Calculated properties

Within r2SCAN+rVV10, Al₂Ba₃Bi₄ (space group C2/c) is found to have a stiffness matrix element C44 of 12.7 GPa, a stiffness matrix element C55 of 13.1 GPa, a stiffness matrix element C66 of 16.5 GPa, a stiffness matrix element C15 of -6.3 GPa, a stiffness matrix element C25 of -5.2 GPa and a stiffness matrix element C35 of 7.2 GPa. Within r2SCAN+rVV10, C₆H₄MoN₆O₈Zn₂ (space group I4̄2m) is found to have a stiffness matrix element C11 of 25.9 GPa, a stiffness matrix element C12 of 22.1 GPa, a stiffness matrix element C13 of 1.0 GPa, a stiffness matrix element C33 of 2.7 GPa, a stiffness matrix element C44 of 3.0 GPa and a stiffness matrix element C66 of 12.5 GPa. Ca2Zn6Ga (space group P-3m1) was studied in DFT (r2SCAN) (remark: elastically unstable), where its stiffness matrix element C11 equals 85.0 GPa, its stiffness matrix element C12 equals 45.8 GPa, its stiffness matrix element C13 equals 50.5 GPa, its stiffness matrix element C33 equals 93.7 GPa, its stiffness matrix element C44 equals 29.3 GPa and its stiffness matrix element C14 equals 26.1 GPa. BCoHO₉P₂Pb (space group P1̄) was studied in r2SCAN+U, where its stiffness matrix element C11 equals 106 GPa, its stiffness matrix element C12 equals 44.6 GPa, its stiffness matrix element C13 equals 42.7 GPa, its stiffness matrix element C22 equals 106 GPa, its stiffness matrix element C23 equals 58.1 GPa and its stiffness matrix element C33 equals 133 GPa. Within r2SCAN+rVV10, O₅V₂ (space group P1) is found to have a stiffness matrix element C24 of -2.8 GPa, a stiffness matrix element C25 of 23.6 GPa, a stiffness matrix element C26 of -26.7 GPa, a stiffness matrix element C34 of 22.7 GPa, a stiffness matrix element C35 of 55.7 GPa and a stiffness matrix element C36 of -14.7 GPa. InMg₂ (space group Pmmn) was studied in DFT (r2SCAN), where its stiffness matrix element C44 equals 17.3 GPa, its stiffness matrix element C55 equals 23.9 GPa and its stiffness matrix element C66 equals 19.3 GPa. Within DFT (r2SCAN), Mg4Au2Zn (space group R-3m) is found to have a stiffness matrix element C11 of 119 GPa, a stiffness matrix element C12 of 57.2 GPa, a stiffness matrix element C13 of 39.6 GPa, a stiffness matrix element C33 of 114 GPa, a stiffness matrix element C44 of 26.1 GPa and a stiffness matrix element C14 of -13.0 GPa. Within DFT (r2SCAN), Ga₄Ge₂Sr₃ (space group C2/m) is found to have a stiffness matrix element C11 of 89.5 GPa, a stiffness matrix element C12 of 23.1 GPa, a stiffness matrix element C13 of 25.2 GPa, a stiffness matrix element C22 of 130 GPa, a stiffness matrix element C23 of 23.2 GPa and a stiffness matrix element C33 of 107 GPa.